Calculated properties

PBEsol+SOC gives Na2RuBr6 (Fm-3m) (remark: another spin order may be lower) a total magnetic moment of 1.96 μB per formula unit.
r²SCAN+rVV10 gives TlCuAsCl6 (C2) a total magnetic moment of 0.00 μB per formula unit.